First-principles data

## SrYCuS2Se in Cmcm
r²SCAN results
volume of the unit cell: 555.3 Å³
number of formula units Z: 4

## W5TiNi2 in P-4m2
r²SCAN results
volume of the unit cell (8 atoms): 116.7 Å³

## Ba2Nd2Fe4O11 in Cmmm
HSE results
volume of the unit cell (Z = 2): 482.6 Å³

## In3Al in Cmmm
vdW-DF-cx results
volume of the unit cell: 190.8 Å³
number of atoms in the cell: 8

## La3MgIr in P-1
r²SCAN results
volume of the unit cell: 313.0 Å³
number of atoms in the cell: 10

## ordered Hf0.5Zr0.5O2 in Pmmn
GGA-PBE results
volume of the unit cell: 136.5 Å³
number of atoms in the cell: 12

## Ag2GeTeSe2 in Imm2
r²SCAN results
volume of the unit cell: 331.8 Å³
number of atoms in the cell: 12

## strontium molybdate in I41/amd
PET-OMat-S (machine-learned potential) results
volume of the unit cell: 414.6 Å³
number of atoms in the cell: 24

## Ti4Co in I4/m
r²SCAN results
volume of the unit cell: 153.0 Å³
number of atoms in the cell: 10
volume per atom: 15.30 Å³

## MgAgAl4 in C2/m
vdW-DF results
volume of the unit cell (Z = 2): 221.5 Å³

## Pu2C3-type thorium sesquicarbide
r²SCAN results
volume of the unit cell: 629.2 Å³
number of atoms in the cell: 40

## GaIn3Sb3As in Pmm2
optB88-vdW results
volume of the unit cell (8 atoms): 268.2 Å³